Calculated properties

[PBEsol+DMFT] Ta2Nb2VN5 in P3m1: Sommerfeld constant = 1.46 mJ/(mol K²)
[PBEsol+DMFT] Rh4Co5 in I4/mmm: Sommerfeld constant = 98.10 mJ/(mol K²)
[PBEsol+DMFT] CuAgIrBr6 in R3, +2.4% (0001) biaxial strain, out-of-plane dimension fixed: Sommerfeld constant = 31.113 mJ/(mol K²)
[PBEsol+DMFT] Ta4W3Mo4 in C2/m, (100) slab, 14.3-Å-thick slab: Sommerfeld constant = 18.80 mJ/(mol K²)
[PBEsol+DMFT] AgCuO2 in Pmna: Sommerfeld constant = 10.356 mJ/(mol K²)
[PBEsol+DMFT] Ta4MoWFe2 in P4/mmm, 2 + 2 superlattice: Sommerfeld constant = 25.656 mJ/(mol K²)
[PBEsol+DMFT] Pt2Ni2GeSi in P4mm: Sommerfeld constant = 1.680 mJ/(mol K²)
[PBEsol+DMFT] Ta6HfRu in I4/mmm: Sommerfeld constant = 18.280 mJ/(mol K²)
[PBEsol+DMFT] Ba2MgMnO6 in Fm-3m: Sommerfeld constant = 38.12 mJ/(mol K²)
[PBEsol+DMFT] MgRuCo2C in P4/mmm, -1.5% (001) biaxial strain: Sommerfeld constant = 22.150 mJ/(mol K²)
[PBEsol+DMFT] Ru2B3 in P63/mmc: Sommerfeld constant = 2.465 mJ/(mol K²)
[PBEsol+DMFT] PdGaO2 in R-3m, (11-20) surface, 8.8 Å film: Sommerfeld constant = 6.392 mJ/(mol K²)
[PBEsol+DMFT] RuRh2Co in R-3m: Sommerfeld constant = 26.720 mJ/(mol K²)
[PBEsol+DMFT] BaMg2LaFe in P4/mmm, +2% (001) biaxial strain, out-of-plane dimension fixed: Sommerfeld constant = 13.380 mJ/(mol K²)
[PBEsol+DMFT] Ti2CO in P4/mmm: Sommerfeld constant = 5.328 mJ/(mol K²)
[PBEsol+DMFT] CrIrCo2 in Cmcm, (001) slab, 4.0-Å-thick slab: Sommerfeld constant = 34.376 mJ/(mol K²)